Y2As (Pnma) by r2SCAN+rVV10 -> elastic stiffness C44 45.9 GPa, elastic stiffness C55 43.3 GPa, elastic stiffness C66 53.4 GPa
monoclinic Y$_2$NiGe (#11) by r2SCAN -> elastic stiffness C11 137 GPa, elastic stiffness C12 55.7 GPa, elastic stiffness C13 45.5 GPa, elastic stiffness C22 137 GPa, elastic stiffness C23 75.0 GPa, elastic stiffness C33 129 GPa
YMgZnIn (F-43m) by r2SCAN -> elastic stiffness C11 90.8 GPa, elastic stiffness C12 43.7 GPa, elastic stiffness C44 36.9 GPa
monoclinic CaAu(SeO$_3$)$_2$ (#15) by r2SCAN -> elastic stiffness C44 26.2 GPa, elastic stiffness C55 17.9 GPa, elastic stiffness C66 10.8 GPa, elastic stiffness C15 4.3 GPa, elastic stiffness C25 -10.2 GPa, elastic stiffness C35 -6.6 GPa
orthorhombic Ca$_2$GaSi (#38) by r2SCAN -> elastic stiffness C44 30.3 GPa, elastic stiffness C55 41.3 GPa, elastic stiffness C66 47.0 GPa
orthorhombic UVC$_2$ (#62) by r2SCAN -> elastic stiffness C44 151 GPa, elastic stiffness C55 159 GPa, elastic stiffness C66 150 GPa
C13H11CoNO6 (P-1) by r2SCAN+rVV10 -> elastic stiffness C11 26.2 GPa, elastic stiffness C12 24.4 GPa, elastic stiffness C13 23.2 GPa, elastic stiffness C22 102 GPa, elastic stiffness C23 40.0 GPa, elastic stiffness C33 75.5 GPa
Al2(Se2O5)(SeO3)2 (Pc) by r2SCAN -> elastic stiffness C44 56.2 GPa, elastic stiffness C55 41.6 GPa, elastic stiffness C66 33.5 GPa, elastic stiffness C15 1.2 GPa, elastic stiffness C25 2.8 GPa, elastic stiffness C35 -14.5 GPa
Hf3Ge2P (Immm) by r2SCAN -> elastic stiffness C11 230 GPa, elastic stiffness C12 40.9 GPa, elastic stiffness C13 125 GPa, elastic stiffness C22 311 GPa, elastic stiffness C23 40.6 GPa, elastic stiffness C33 232 GPa
cubic ScRhPdAl (#216) by r2SCAN (remark: elastically unstable) -> elastic stiffness C11 151 GPa, elastic stiffness C12 163 GPa, elastic stiffness C44 69.0 GPa
orthorhombic Ba$_2$SrF$_6$ (#71) by r2SCAN -> elastic stiffness C44 27.9 GPa, elastic stiffness C55 27.8 GPa, elastic stiffness C66 26.5 GPa
Sc6C2PS3 (C2/m) by r2SCAN -> elastic stiffness C11 242 GPa, elastic stiffness C12 60.4 GPa, elastic stiffness C13 61.2 GPa, elastic stiffness C22 242 GPa, elastic stiffness C23 60.4 GPa, elastic stiffness C33 225 GPa